{"compound": "Cs2I6O18Sn", "space_group": "R-3, No. 148", "method": "r²SCAN", "hole mass (in the ab plane) [m_e]": 8.6, "hole mass (along c) [m_e]": 11}
{"compound": "As2Mg3O8", "space_group": "Cmce, No. 64", "method": "r²SCAN", "hole mass (along b) [m_e]": 1.1, "hole mass (along a) [m_e]": 9.1, "hole mass (along c) [m_e]": 40}
{"compound": "GeP", "space_group": "Cmc21, No. 36", "method": "r2SCAN+rVV10", "hole mass (along c) [m_e]": 0.38, "hole mass (along b) [m_e]": 1.1, "hole mass (along a) [m_e]": 1.2}
{"compound": "F3O5V3", "space_group": "Cc, No. 9", "method": "r2SCAN+U", "hole mass (at 15° from the normal to the bc plane) [m_e]": 1.9, "hole mass (at 15° from c) [m_e]": 16}
{"compound": "CaO6PdY2", "space_group": "P21/c, No. 14", "method": "r²SCAN", "hole mass (at 7° from the normal to the bc plane) [m_e]": 1.6, "hole mass (along b) [m_e]": 2.2, "hole mass (at 7° from c) [m_e]": 2.5}
{"compound": "GeO6RuSr", "space_group": "P-31c, No. 163", "method": "r²SCAN", "hole mass (in the ab plane) [m_e]": 5.3, "hole mass (along c) [m_e]": 35}
{"compound": "O9Sc2Te3", "space_group": "P63/m, No. 176", "method": "r²SCAN", "hole mass (in the ab plane) [m_e]": 6.4, "hole mass (along c) [m_e]": 20}
{"compound": "At4Au2Cd", "space_group": "I-42m, No. 121", "method": "r2SCAN+rVV10", "hole mass (in the ab plane) [m_e]": 0.61, "hole mass (along c) [m_e]": 0.82}
{"compound": "C10H11Cl4GaN2", "space_group": "Cmc21, No. 36", "method": "r2SCAN+rVV10", "hole mass (along a) [m_e]": 1.8, "hole mass (along b) [m_e]": 2.0, "hole mass (along c) [m_e]": 14}
{"compound": "KCaAs", "space_group": "P4/nmm", "method": "r2SCAN+rVV10", "hole mass (in the ab plane) [m_e]": 3.0, "hole mass (along c) [m_e]": 10}
{"compound": "LiZnPO4", "space_group": "R3", "method": "r²SCAN", "hole mass (in the ab plane) [m_e]": 9.3, "hole mass (along c) [m_e]": 22}
{"compound": "BiBr2F", "space_group": "Immm, No. 71", "method": "r2SCAN+rVV10", "hole mass (along b) [m_e]": 1.1, "hole mass (along a) [m_e]": 2.3, "hole mass (along c) [m_e]": 6.2}
{"compound": "Hf3N2O3", "space_group": "Cm, No. 8", "method": "r²SCAN", "hole mass (along b) [m_e]": 0.66, "hole mass (at 26° from c) [m_e]": 6.2, "hole mass (at 26° from the normal to the bc plane) [m_e]": 21}
{"compound": "CrO6RbU", "space_group": "P21/c, No. 14", "method": "r2SCAN+U", "hole mass (along b) [m_e]": 19}
{"compound": "ordered Ba0.75Sr0.25CoO3", "space_group": "Pm, No. 6", "method": "r2SCAN+U", "hole mass (along b) [m_e]": 1.8, "hole mass (along a) [m_e]": 3.9}
{"compound": "ordered Mg0.5Cd0.5SnP2", "space_group": "I-4, No. 82", "method": "r2SCAN+rVV10", "hole mass (in the ab plane) [m_e]": 0.56, "hole mass (along c) [m_e]": 0.52}